Ti2(SO4)3 (space group P-1) was studied in r2SCAN+U, where its effective density of valence states at 300 K equals 4.5e+20 per cm³, its distance to the next valence band of its spin equals 0.00 eV and its distance to the valence top of the other spin equals 2.48 eV.
Within r2SCAN+U, the francium rubidium molybdenum fluoride Fr2RbMoF6 (space group Fm-3m) is found to have an effective density of valence states at 300 K of 4.6e+21 per cm³ and a distance to the next valence band of its spin of 0.00 eV.
C5H6O6U (space group P21/c) was studied in r2SCAN+rVV10, where its effective density of valence states at 300 K equals 1.5e+21 per cm³ and its distance to the next valence band equals 0.00 eV.
the aluminum chromium selenide AlCr5Se8 (space group F-43m) was studied in r2SCAN, where its effective density of valence states at 300 K equals 1.9e+20 per cm³, its distance to the next valence band of its spin equals 0.00 eV and its distance to the valence top of the other spin equals 1.03 eV.
Within r2SCAN+U, LiMnCrF6 (space group P-31c) is found to have an effective density of valence states at 300 K of 2.5e+21 per cm³, a distance to the next valence band of its spin of 0.00 eV and a distance to the valence top of the other spin of 2.65 eV.
the sodium chromium hafnium fluoride NaCrHf2F11 (space group P-1) was studied in r2SCAN+U, where its effective density of valence states at 300 K equals 1.3e+21 per cm³ and its distance to the next valence band of its spin equals 0.94 eV.
the sodium cerium scandium selenide Na2CeScSe4 (space group P2/m) was studied in r2SCAN+rVV10, where its effective density of valence states at 300 K equals 1.3e+21 per cm³, its distance to the next valence band of its spin equals 1.48 eV and its distance to the valence top of the other spin equals 1.50 eV.
the calcium cadmium manganese fluoride CaCdMnF6 (space group P42nm) was studied in r2SCAN+U, where its effective density of valence states at 300 K equals 1.4e+21 per cm³, its distance to the next valence band of its spin equals 0.00 eV and its distance to the valence top of the other spin equals 2.54 eV.
NaLi2CrF6 (space group R3) was studied in r2SCAN+U, where its effective density of valence states at 300 K equals 3.2e+21 per cm³, its distance to the next valence band of its spin equals 0.00 eV and its distance to the valence top of the other spin equals 2.32 eV.
Cs2UI4F2 (space group C2/m) was studied in r2SCAN+U, where its effective density of valence states at 300 K equals 4.9e+19 per cm³, its distance to the next valence band of its spin equals 0.23 eV and its distance to the valence top of the other spin equals 0.58 eV.
Cs2NbTe3 (space group Cmcm) was studied in r2SCAN+rVV10, where its effective density of valence states at 300 K equals 8.2e+20 per cm³, its distance to the next valence band of its spin equals 0.00 eV and its distance to the valence top of the other spin equals 0.50 eV.
the barium plutonium selenide BaPu2Se4 (space group Cmcm) was studied in r2SCAN+rVV10, where its effective density of valence states at 300 K equals 4.1e+20 per cm³, its distance to the next valence band of its spin equals 0.00 eV and its distance to the valence top of the other spin equals 0.04 eV.
pyrochlore Y2V2O7 was studied in r2SCAN+U, where its effective density of valence states at 300 K equals 1.9e+21 per cm³, its distance to the next valence band of its spin equals 0.00 eV and its distance to the valence top of the other spin equals 1.31 eV.
Within r2SCAN+U, Mn2Nb3VO12 (space group Pc) is found to have an effective density of valence states at 300 K of 5e+20 per cm³, a distance to the next valence band of its spin of 0.00 eV and a distance to the valence top of the other spin of 1.49 eV.
Within r2SCAN+rVV10, the rubidium vanadium telluride Rb4VTe4 (space group P42/nmc) is found to have an effective density of valence states at 300 K of 6.3e+20 per cm³, a distance to the next valence band of its spin of 0.00 eV and a distance to the valence top of the other spin of 0.64 eV.
V2OF5 (space group P1) was studied in r2SCAN+U, where its effective density of valence states at 300 K equals 5.4e+20 per cm³, its distance to the next valence band of its spin equals 0.03 eV and its distance to the valence top of the other spin equals 2.77 eV.
the aluminum ruthenium fluoride AlRuF6 (space group R-3) was studied in r2SCAN, where its effective density of valence states at 300 K equals 3.1e+21 per cm³, its distance to the next valence band of its spin equals 0.00 eV and its distance to the valence top of the other spin equals 0.41 eV.
Within r2SCAN, the scandium aluminum chromium sulfide Sc2AlCrS6 (space group R3) is found to have an effective density of valence states at 300 K of 1.4e+19 per cm³, a distance to the next valence band of its spin of 0.11 eV and a distance to the valence top of the other spin of 0.02 eV.
Within r2SCAN+U, Mo2O2(PO4)(P2O7) (space group P-1) is found to have an effective density of valence states at 300 K of 2.7e+20 per cm³, a distance to the next valence band of its spin of 0.05 eV and a distance to the valence top of the other spin of 1.41 eV.
the calcium vanadium oxide Ca2VO4 (space group Pbam) was studied in r2SCAN+U, where its effective density of valence states at 300 K equals 4.6e+20 per cm³, its distance to the next valence band of its spin equals 0.00 eV and its distance to the valence top of the other spin equals 1.15 eV.
Within r2SCAN+U+rVV10, the sodium chromium chloride Na5CrCl8 (space group Cmmm) is found to have an effective density of valence states at 300 K of 5.4e+20 per cm³, a distance to the next valence band of its spin of 0.01 eV and a distance to the valence top of the other spin of 0.09 eV.
the strontium magnesium uranium sulfide Sr2MgUS5 (space group Cmc21) was studied in r2SCAN, where its effective density of valence states at 300 K equals 6.2e+19 per cm³, its distance to the next valence band of its spin equals 0.00 eV and its distance to the valence top of the other spin equals 1.54 eV.
the gadolinium lutetium oxide Gd3Lu13O24 (space group C2) was studied in r2SCAN, where its effective density of valence states at 300 K equals 1.8e+20 per cm³, its distance to the next valence band of its spin equals 0.00 eV and its distance to the valence top of the other spin equals 0.04 eV.
Within r2SCAN, the potassium europium molybdenum oxide KEuMo2O8 (space group P-1) is found to have an effective density of valence states at 300 K of 4.1e+20 per cm³, a distance to the next valence band of its spin of 0.00 eV and a distance to the valence top of the other spin of 0.08 eV.